Simulation summary

InGaAl2B2Sb6 in Cm, monoclinic | r²SCAN+SOC (remark: doubtful: it includes the strain energy of another functional's geometry) | excess enthalpy over a mechanical mixture of P3m1 InAlBSb3 and P3m1 GaAlBSb3 4.699 meV atom⁻¹